| crystal | space group | case | method | surface electron affinity χ [eV] |
|---|---|---|---|---|
| Ge2ZrF8 | C2/m | sheet, 1 layer | rVV10 | 2.57 |